- Ba3Co8Rh2O17 (space group R-3m): r2SCAN meta-GGA unit cell volume (hexagonal axes, Z = 3) 1022 Å³, volume per atom 11.35 Å³
- P3Ti5 (space group P63/mcm, no. 193): DFT (PBEsol) volume of the conventional unit cell 224.6 Å³, number of atoms in the cell 16